We ran r2SCAN+U on Ca3V2Si4O14 in C2/c and found that its unit cell volume is 1082 Å³ and its number of formula units Z is 4. When TiTa4 in R-3m is calculated with DFT (LDA), the unit cell volume (hexagonal axes) is 255.3 Å³ and the number of atoms in the cell is 15. When Ca3AtI5 in R3 is calculated with HSE06+D3, the unit cell volume (hexagonal axes, 27 atoms) is 1153 Å³ and the volume per atom is 42.69 Å³. We ran DFT-r2SCAN on K3Hf6N8 in P-31m and found that its unit cell volume is 251.6 Å³ and its number of atoms in the cell is 17. When SrNiPdGe in P-6m2 is calculated with DFT-r2SCAN, the unit cell volume is 164.4 Å³ and the number of formula units Z is 2. We ran vdW-DF-cx on Hf2TiS6 in P-3m1 and found that its unit cell volume (9 atoms) is 185.8 Å³. When TiGaSi in Cmcm is calculated with HISS, the unit cell volume is 175.3 Å³, the number of atoms in the cell is 12 and the volume per atom is 14.61 Å³. When L12 FePd3 is calculated with PET-OMat-S (machine-learned potential), the unit cell volume is 58.76 Å³, the number of atoms in the cell is 4 and the volume per atom is 14.69 Å³. When Li3Cd in Fm-3m is calculated with DFT-PBEsol, the unit cell volume (16 atoms) is 282.6 Å³. We ran DFT-r2SCAN on AgNiP in F-43m and found that its unit cell volume (12 atoms) is 179.6 Å³. When Sr4SeS3 in C2/m is calculated with DFT-r2SCAN, the unit cell volume is 454.2 Å³, the number of formula units Z is 2 and the volume per atom is 28.39 Å³. When Co2PtGa3 in P4/mmm is calculated with SevenNet-0 (machine-learned potential) (remark: doubtful: it relaxed to a cell whose proportions differ from the given one's by over 8%), the unit cell volume (6 atoms) is 78.75 Å³. When Pb3HgSe2Te2 in R-3m is calculated with SevenNet-0 (machine-learned potential), the unit cell volume (hexagonal axes, 24 atoms) is 743.2 Å³. We ran SevenNet-l3i5 (machine-learned potential) on HgCd4SeTe4 in R3m and found that its unit cell volume (hexagonal axes, 30 atoms) is 1056 Å³ and its volume per atom is 35.20 Å³. When ScCo2 in Fd-3m is calculated with optB88-vdW, the unit cell volume (24 atoms) is 321.6 Å³. We ran DFT (LDA) on CaZnO2 in Cmmm and found that its unit cell volume (16 atoms) is 233.3 Å³ and its volume per atom is 14.58 Å³.